DFT results

formula; space group; case; theory; remark; surface ionisation energy [eV]
Se2SmTl; R-3m; (10-110)-oriented surface, top layer Se, then TlSm, from the bulk band edges; r2SCAN+rVV10; 4f levels left out; 4.5
AgF; P63/mmc; (10-10) surface, ending in Ag over 2 F, from the bulk band edges; DFT-HSE06; -; 7.0